First-principles data

When Cu<sub>2</sub>CdGeTeSe<sub>3</sub> (space group Cm, monoclinic) is calculated with r2SCAN, the r2SCAN ω<sub>min</sub> over optical modes at Γ and cell-doubling modes is 40 1/cm.